Simulation summary

Within DFT (PBEsol), Li₂PdH₃ (Immm) is found to have a logarithmic average phonon frequency ω_log of 42.6 meV, a λL (clean limit) of 47 nm, a ξ_clean of 63 nm, a spread of SC gap Δ(k) over the FS of 91 % and a product λ⟨ω²⟩ of EPC constant and mean square phonon frequency of 3263 meV².